Formula  Space group  Theory  Directionally averaged hole effective mass (harmonic mean) [m_0]
monoclinic InSeS  P21/c  PBEsol  0.750
trigonal MgCdZn2Te4  P3m1  r2SCAN+D3(BJ)  0.338